Simulation summary

Compound  Space group  System  observed  Theory  Result
tetragonal Ca₃Cu₂O₄Cl₂  I4/mmm  T = 300 K  -  r2SCAN  κ_L 3.7 W/mK; monoisotopic lattice thermal conductivity 3.7 W/mK; polycrystalline lattice thermal conductivity (100 nm grain size) 3.2 W/mK; phonon thermal diffusivity 1.5 mm²/s; volumetric specific heat at constant volume 2.48 MJ/(m³ K); heat-capacity-weighted anharmonic linewidth (% of frequency) 3.6
GaTaO4  Pnc2  at 600 K  -  r2SCAN  κ_L 3.6 W/mK; monoisotopic lattice thermal conductivity 3.6 W/mK; polycrystalline lattice thermal conductivity (100 nm grain size) 2.9 W/mK; phonon thermal diffusivity 1.0 mm²/s; volumetric specific heat at constant volume 3.57 MJ/(m³ K); heat-capacity-weighted anharmonic linewidth (% of frequency) 5.6
tetragonal ordered MgTe₀.₈S₀.₂  I4̄m2  T = 300 K  -  r2SCAN+rVV10  lattice thermal conductivity along the a axis 8.6 W/mK; LTC along the b-axis 8.6 W/mK; κ_L along c 5.6 W/mK
rhombohedral CrSb₃(PO₄)₆  R3  T = 300 K  -  r2SCAN+U  lattice thermal conductivity along the a axis 1.9 W/mK; LTC along the b-axis 1.9 W/mK; κ_L along c 2.0 W/mK
triclinic SmMn(SeO₃)₂Cl  P1̄  T = 300 K  -  r2SCAN+U  lattice thermal conductivity along the a axis 1.7 W/mK; LTC along the b-axis 1.4 W/mK; κ_L along c 1.5 W/mK
CaFeO2  P-421m  at 600 K  -  r2SCAN+U  lattice thermal conductivity along the a axis 5.0 W/mK; LTC along the b-axis 5.0 W/mK; κ_L along c 3.1 W/mK
orthorhombic GdScS₃  Pnma  T = 300 K  -  r2SCAN  lattice thermal conductivity along the a axis 2.3 W/mK; LTC along the b-axis 2.1 W/mK; κ_L along c 1.9 W/mK
tetragonal NbP₂S₈  P4̄n2  T = 600 K  -  r2SCAN  κ_L 0.94 W/mK; monoisotopic lattice thermal conductivity 0.95 W/mK; polycrystalline lattice thermal conductivity (100 nm grain size) 0.80 W/mK; phonon thermal diffusivity 0.61 mm²/s; volumetric specific heat at constant volume 1.55 MJ/(m³ K); heat-capacity-weighted anharmonic linewidth (% of frequency) 3.0
wurtz-stannite Li₂CdGeO₄  -  T = 600 K  -  r2SCAN  lattice thermal conductivity along the a axis 4.7 W/mK; LTC along the b-axis 2.1 W/mK; κ_L along c 3.0 W/mK
tetragonal MgNiO₂  I4₁/amd  T = 300 K  -  r2SCAN+U  lattice thermal conductivity along the a axis 39 W/mK; LTC along the b-axis 39 W/mK; κ_L along c 36 W/mK
monoclinic Li₅ReO₆  C2/m  T = 300 K  -  r2SCAN  lattice thermal conductivity along the a axis 3.8 W/mK; LTC along the b-axis 3.6 W/mK; κ_L along c 3.2 W/mK
hexagonal YPO4  P6222  at 600 K  -  r2SCAN  lattice thermal conductivity along the a axis 1.8 W/mK; LTC along the b-axis 1.8 W/mK; κ_L along c 2.7 W/mK
orthorhombic AgRhSnS₄  Imma  T = 600 K  -  r2SCAN  κ_L 2.2 W/mK; monoisotopic lattice thermal conductivity 2.2 W/mK; polycrystalline lattice thermal conductivity (100 nm grain size) 1.5 W/mK; phonon thermal diffusivity 1.1 mm²/s; volumetric specific heat at constant volume 1.98 MJ/(m³ K); heat-capacity-weighted anharmonic linewidth (% of frequency) 3.2
rhombohedral germanium phosphide  R3̄m  T = 300 K  -  r2SCAN+rVV10  lattice thermal conductivity along the a axis 64 W/mK; LTC along the b-axis 64 W/mK; κ_L along c 8.1 W/mK
tetragonal Ra₃In₂O₅Cl₂  I4/mmm  T = 300 K  -  r2SCAN  lattice thermal conductivity along the a axis 2.9 W/mK; LTC along the b-axis 2.9 W/mK; κ_L along c 0.96 W/mK
CuGaTeS  Cc  at 600 K  -  r2SCAN  lattice thermal conductivity along the a axis 3.6 W/mK; LTC along the b-axis 3.2 W/mK; κ_L along c 3.9 W/mK
tetragonal BaMnAsF  P4/nmm  T = 600 K  -  r2SCAN  lattice thermal conductivity along the a axis 3.4 W/mK; LTC along the b-axis 3.4 W/mK; κ_L along c 2.0 W/mK
rhombohedral Pa₆NpN₁₂  R3̄  T = 300 K  -  r2SCAN  lattice thermal conductivity along the a axis 8.9 W/mK; LTC along the b-axis 8.9 W/mK; κ_L along c 9.8 W/mK
orthorhombic FeIn₂TeO₈  Cmmm  T = 300 K  -  r2SCAN+U  κ_L 12 W/mK; monoisotopic lattice thermal conductivity 12 W/mK; polycrystalline lattice thermal conductivity (100 nm grain size) 8.3 W/mK; phonon thermal diffusivity 4.3 mm²/s; volumetric specific heat at constant volume 2.69 MJ/(m³ K); heat-capacity-weighted anharmonic linewidth (% of frequency) 2.0
Ag6CrSiO8  I41/amd  at 300 K  -  r2SCAN  κ_L 1.1 W/mK; monoisotopic lattice thermal conductivity 1.1 W/mK; polycrystalline lattice thermal conductivity (100 nm grain size) 1.0 W/mK; phonon thermal diffusivity 0.45 mm²/s; volumetric specific heat at constant volume 2.40 MJ/(m³ K)
ν-DyBO3  P-1  at 300 K  -  r2SCAN  lattice thermal conductivity along the a axis 3.5 W/mK; LTC along the b-axis 3.3 W/mK; κ_L along c 3.6 W/mK
fayalite (iron orthosilicate)  -  T = 300 K  thermal conductivity = 3.5 W/(m K) (296 K)  r2SCAN+U  κ_L 4.0 W/mK; monoisotopic lattice thermal conductivity 4.0 W/mK; polycrystalline lattice thermal conductivity (100 nm grain size) 3.3 W/mK; phonon thermal diffusivity 1.5 mm²/s; volumetric specific heat at constant volume 2.71 MJ/(m³ K); heat-capacity-weighted anharmonic linewidth (% of frequency) 3.2
double perovskite La₂FeCrO₆  P2₁/c  T = 600 K  -  r2SCAN+U  κ_L 2.6 W/mK; monoisotopic lattice thermal conductivity 2.6 W/mK; polycrystalline lattice thermal conductivity (100 nm grain size) 2.0 W/mK; phonon thermal diffusivity 0.79 mm²/s; volumetric specific heat at constant volume 3.24 MJ/(m³ K); heat-capacity-weighted anharmonic linewidth (% of frequency) 5.4
monoclinic Na₃BN₂  P2₁/c  T = 300 K  -  r2SCAN  κ_L 2.6 W/mK; monoisotopic lattice thermal conductivity 2.6 W/mK; polycrystalline lattice thermal conductivity (100 nm grain size) 2.2 W/mK; phonon thermal diffusivity 1.1 mm²/s; volumetric specific heat at constant volume 2.36 MJ/(m³ K); heat-capacity-weighted anharmonic linewidth (% of frequency) 3.1